Computed values

compound	symmetry	theory	remark	intrinsic thermopower at 300 K with a scattering rate proportional to the density of states [μV/K]	intrinsic thermopower at 600 K with a scattering rate proportional to the density of states [μV/K]	intrinsic thermopower at 900 K with a scattering rate proportional to the density of states [μV/K]
Ba<sub>2</sub>YGeS<sub>5</sub>	Cmc2<sub>1</sub>, no. 36	r2SCAN + spin-orbit coupling	The undoped crystal's own electrons and holes change the coefficient by 10 μV/K or more up to 10²¹ per cm³ at 300 K, up to 10²¹ at 600 K and up to 10²¹ at 900 K, and the second set's often at heavier doping and lower temperature too. Those values, of which some even have their sign reversed, hang on the overlap, and on giving electrons and holes the same relaxation time. r2SCAN can close a real gap. HSE06 gives these bands no gap	0	0	1